First-principles data

| Compound | Symmetry | System | Method | Result |
|---|---|---|---|---|
| FeCo2S4 | I4_1/amd | - | r²SCAN+rVV10 | electronic DOS in a window of about ±0.4 eV centered on the Fermi energy 0.735 states/eV per atom |
| B19 MoIr | Pmma | -3% uniaxial strain along [001], other dimensions held | MACE-MPA-0 (machine-learned potential) | E(ε) − E(0) 26.81 meV/atom; stress along the uniaxial loading direction (positive for tension) -20.18 GPa |
| Ca3Ga3N5 | P-1 | - | r2SCAN | mass density 4.37 g/cm³; formation energy with respect to competing phases 35 meV/atom; cohesive energy 4.36 eV atom⁻¹ |
| LiNi4O5 | C2/m | - | r2SCAN | calculated E_gap 0.06 eV |